Computed values

With r²SCAN+rVV10, we obtain for Ac₃Bi₂Te (space group Immm, orthorhombic) a heat of formation of -1.48 eV per atom.
With r2SCAN, we obtain for Ba(BF4)F (space group Pmn21) a heat of formation of -3.65 eV per atom.